Calculated properties

Compound, Symmetry, Case, Theory, Result
ZnS, P63mc, holes, r2SCAN with spin–orbit coupling, thermoelectric power at room temperature and a carrier density of 1e+19 cm⁻³ 367 μV K⁻¹
Sc3Ti, P63/mmc, -, r2SCAN, ε2 at 0.5 eV excluding the intraband (Drude) term 35; ε2 at 0.75 eV excluding the intraband (Drude) term 33; ε2 at 1 eV excluding the intraband (Drude) term 25; ε2 at 1.25 eV excluding the intraband (Drude) term 25; ε2 at 1.5 eV excluding the intraband (Drude) term 23; ε2 at 2 eV excluding the intraband (Drude) term 22
CoGeTe, Pbca, "(010) surface, ending in Ge over Co, from the bulk band edges", r2SCAN, surface ionization energy 4.95 eV
C4H6N2O, Fdd2, -, r2SCAN+rVV10, me* (DOS) 11 m_0; 300 K effective density of conduction-band states NC 8.9e+20 cm⁻³; energy difference between the first and second conduction bands 0.00 eV; effective mass of a hole (m*h) 2.9 m_0; effective hole mass for density of states calculations 2.8 m_0; 300 K effective density of valence-band states NV 1.2e+20 cm⁻³
GeSi7O16, P3121, -, r2SCAN, S11 + S12 at 0 K 11.0 1/TPa; elastic compliance constant s13 at T = 0 K -1.66 1/TPa; elastic compliance constant s33 at T = 0 K 9.88 1/TPa
TiCa₂O₄, #139, -, r2SCAN+rVV10, B0 159 GPa
AlVO₄ (aluminium orthovanadate), #82, -, r2SCAN, Kurtz–Perry effective second-harmonic generation coefficient dKP 2.39 pm/V; max. d_SHG (all polarizations parallel) 3.27 pm/V; Miller δ 0.748 pm/V
FeCu₂Sr₃O₉, #164, -, r2SCAN, "free-carrier plasma frequency 1.30 eV; vF,rms 1.34 ×10⁵ m/s; ρ·λ 41.2 ×10⁻¹⁶ Ω m²; minimum plasma energy ħω_p 0.71 eV; ωp,max 1.52 eV; resistivity–mean free path product along the best axis 30.3 ×10⁻¹⁶ Ω m²"